Calculated properties

rhombohedral DyO<sub>6</sub>RhSr<sub>3</sub> [R-3c, #167]
functional: HSE06
remark: 4f levels left out
calculated least direct gap: 4.17 eV

hexagonal Pt<sub>5</sub>Sc<sub>3</sub> [P-62m, #189]
functional: r²SCAN
bulk modulus: 156 GPa

eta-carbide-type Fe<sub>3</sub>NW<sub>3</sub>, isolated Cu impurity
functional: r²SCAN
remark: it replaces Fe
heat of solution at saturation: 0.35 eV
change of volume: -1.0 Å³ per solute atom

monoclinic O<sub>29</sub>Ta<sub>12</sub>(20-1) slab [C2/m, #12], outermost layer O (out of TaO), subsurface Ta (out of TaO<sub>2</sub>), 2 O (out of TaO<sub>2</sub>), Ta (out of TaO) and 2 O
functional: r²SCAN
outer atoms move out from slab middle (O): -0.04 Å

amorphous As<sub>45</sub>Se<sub>30</sub>Ge<sub>25</sub>
functional: r2SCAN+rVV10
remark: a learned potential made the glass; its conductivities tend to be high
Cahill-Pohl minimum thermal conductivity at 300 K: 0.36 W/(m K)
Cahill-Pohl minimum thermal conductivity at high temperature: 0.37 W/(m K)
longitudinal speed of sound: 2.83 km/s
transverse speed of sound: 1.56 km/s

tetragonal CoHf<sub>4</sub>Pt [P4/mmm, #123]
functional: HSE06
elastic constant C13: 99.27 GPa
elastic constant C33: 192.4 GPa
elastic constant C44: 79.69 GPa
largest spin moment on one atom: 1.760 μB
Poisson's ratio (Hill average): 0.276
longitudinal speed of sound in a polycrystal: 4.047 km/s

cubic Cd<sub>4</sub>Se<sub>3</sub>Te [P-43m, #215]
functional: HSE06 + SOC
undoped Seebeck coefficient (900 K): -478 μV/K

hexagonal CoSn [P6<sub>3</sub>/mmc, #194]
functional: r²SCAN
energy of formation: 0.1 eV/atom
lab value: CoSn (P6/mmm): formation enthalpy -7 kcal/mol, or -0.15 eV/atom (298 K)